Computed values

Q: What does DFT-PBEsol give for Ba2LaRuO6 (R-3) (remark: not the ground state; doubtful: two programs disagree under PBEsol)?
A: The lowest optical-branch frequency at the BZ center (negative for an imaginary mode) is 41.71 cm⁻¹.